Calculated properties

Q: What does r²SCAN+rVV10 with HSE06 band edges give for MnIr (110) on CrGeTe$_3$ (0001) (remark: this method failed a lab check: a barrier's change between two metals on one substrate)?
A: The Schottky barrier Φ$_n$ is 0.280 eV and the Schottky barrier Φ$_p$ is 0.380 eV.

Q: What does r²SCAN give for CrSbTe (P2$_1$3) (calculated at 600 K)?
A: The frequency at 50% cumulative lattice thermal conductivity for 100 nm grains is 61 1/cm and the frequency at 90% cumulative lattice thermal conductivity for 100 nm grains is 90 1/cm.

Q: What does r²SCAN+U give for NiO$_6$RhSr$_3$ (R-3c)?
A: The Ni local moment is 1.66 μB and the Rh local moment is -0.50 μB.

Q: What does r²SCAN+rVV10 give for yttrium monotelluride (P6$_3$/mmc)?
A: The minimum yttrium–tellurium bond distance d$_{min}$ is 3.09 Å.

Task: estimate the r²SCAN+rVV10 result for CoCsHoSe$_3$ (Cmcm).
Answer: rms atomic displacement of cesium per Cartesian direction at 0 K 0.049 Å, rms atomic displacement of holmium per Cartesian direction at 0 K 0.036 Å, rms atomic displacement of cobalt per Cartesian direction at 0 K 0.048 Å and rms atomic displacement of selenium per Cartesian direction at 0 K 0.044 Å

Q: What does r²SCAN give for Hf2IrCu (P4/mmm)?
A: The Cu-site V$_{zz}$ is -2.60 ×10²¹ V/m² and the Cu-site field-gradient asymmetry parameter is 0.00.

Task: estimate the r²SCAN with spin–orbit coupling result for ordered CdTe$_{0.5}$Se$_{0.5}$ (P-4m2) (remark: The undoped crystal's own electrons and holes change the coefficient by 10 μV/K or more up to 10¹⁸ per cm³ at 900 K, and the second set's often at heavier doping and lower temperature too. Those values hang on the gap, and on giving electrons and holes the same relaxation time. r2SCAN usually makes a gap too narrow. HSE06 gives these bands a gap of 1.11 eV).
Answer: intrinsic thermopower at 600 K -479 μV/K and intrinsic thermopower at 900 K -318 μV/K

Task: estimate the r²SCAN result for Ba$_4$Sr$_5$Zn$_2$ (P2/m).
Answer: formation enthalpy -0.02 eV per atom

Q: What does r²SCAN+SOC give for Sn substituting for Si in Ti2SiGe3 (C222) (1 in 6)?
A: The electronic DOS in a window of about ±0.4 eV centered on the Fermi energy is 0.370 states/eV per atom.

Q: What does r²SCAN give for Al$_2$PdSr (Cmcm)?
A: The imaginary part of the dielectric constant due to interband transitions at 3 eV is 8.6 and the imaginary part of the dielectric constant due to interband transitions at 5 eV is 4.0.

Q: What does r²SCAN give for AgNpS$_4$Zr (Imma)?
A: The magnetic moment per atom is 0.00 Bohr magnetons per atom.

Task: estimate the HSE06 with independent particles result for CrLiO$_6$Si$_2$ pyroxene (C2/c).
Answer: constringence from HSE06 hybrid-functional bands 52.5, electronic contribution to the relative permittivity from HSE06 bands at the independent-particle level 2.96 and linear absorption coefficient at a wavelength of 193 nm from HSE06 hybrid-functional bands 14.64 per μm